Simulation summary

crystal & space group & method & result \\
\hline
BiInO$_3$ & R3c, rhombohedral & DD-RSH-CAM & calculated lowest direct bandgap 5.242 eV \\
Ca$_2$CdPBi & Cmc2$_1$, orthorhombic & HSE06 & longest Cd–X distance (X = first-shell neighbor) 2.862 angstrom \\